Calculated properties

Within HSE06, Hf on Zr's site next to Ti on Zr's site in monoclinic ZrO2 (P21/c) is found to have a magnetic moment (q = +1) of 1 μB, a magnetic moment (q = 0) of 0 μB, a magnetic moment (q = -1) of 1 μB and a magnetic moment (q = -2) of 2 μB. Al on Zr's site next to Ti on Hf's site in HfZrO4 (Pc) (an ordered alloy) was studied in HSE06 (remark: the host may rearrange around Al_Zr–Ti_Hf(+1)), where its magnetic moment (q = +1) equals 2 μB. Within HSE06, a Ga–B defect pair (Ga$_{As}$–B$_{Ga}$) in zincblende gallium arsenide (remark: B_Ga–Ga_As(-2) can rearrange into a lower defect; B_Ga–Ga_As can rearrange into a lower defect) is found to have a magnetic moment (q = -2) of 0 μB. A Sc–In defect pair (Sc$_{Ga}$–In$_{Ga}$) in wurtzite gallium nitride was studied in HSE06, where its magnetic moment (q = 0) equals 0 μB. A Mg–Mg defect pair (Mg$_{Hf}$–Mg$_{Hf}$) in ferroelectric orthorhombic hafnium oxide was studied in HSE06 (remark: the host may rearrange around Mg_Hf–Mg_Hf(0)), where its magnetic moment (q = 0) equals 0 μB. A Ga–Bi defect pair (Ga$_{Si}$–Bi$_{Si}$) in c-silicon was studied in HSE06, where its magnetic moment (q = 0) equals 0 μB. Within HSE06, a H–Ga defect pair (H$_{i}$–Ga$_{Ti}$) in rutile titanium dioxide (remark: sensitive to the host's soft mode) is found to have a magnetic moment (q = 0) of 0 μB and a magnetic moment (q = -1) of 1 μB. A vacancy–Ga defect pair (V$_{Te}$–Ga$_{Cd}$) in cubic cadmium telluride was studied in HSE06, where its magnetic moment (q = +3) equals 0 μB, its magnetic moment (q = +1) equals 0 μB and its magnetic moment (q = -1) equals 0 μB. Within HSE06, a Si–C defect pair (Si$_{Al}$–C$_{O}$) in α-alumina (remark: the host may rearrange around C_O–Si_Al(+7); C_O–Si_Al(+7) may not be converged) is found to have a magnetic moment (q = +7) of 0 μB. Within HSE06, a P–As defect pair (P$_{Ge}$–As$_{Ge}$) in α-germanium is found to have a magnetic moment (q = +2) of 0 μB, a magnetic moment (q = +1) of 1 μB and a magnetic moment (q = 0) of 0 μB. Within HSE06, B on Al's site next to Li on Al's site in wurtzite AlN (P63mc) is found to have a magnetic moment (q = 0) of 2 μB, a magnetic moment (q = -1) of 1 μB and a magnetic moment (q = -2) of 0 μB. An Y–N defect pair (Y$_{La}$–N$_{O}$) in hexagonal lanthanum oxide (P$\bar{3}$m1, trigonal) was studied in HSE06 (remark: the host may rearrange around N_O–Y_La(+4)), where its magnetic moment (q = +4) equals 1 μB.